First-principles data

At the r²SCAN+rVV10 level, CrMoO6 (space group C2) shows a net magnetisation of 0.00 μB per formula unit. According to r2SCAN meta-GGA, Be2GaPN4 (space group I-4) has a net moment of 0.00 μB/formula unit. At the r2SCAN meta-GGA level, ReFeNi2 (space group P-1) (remark: the magnetic order is undecided) shows a net moment of 3.63 μB/formula unit. At the r2SCAN meta-GGA level, Fe3Si (space group Pm-3m) shows a total spin moment of 7.57 μB/formula unit.